Simulation summary

CuSn₂Sb₃ (space group Cc)
functional: r2SCAN+rVV10
density: 5.90 g/cm³
energy above competing phases: 39 meV/atom
cohesive energy: 3.21 eV/atom
states at Fermi level: 0.05 per eV per atom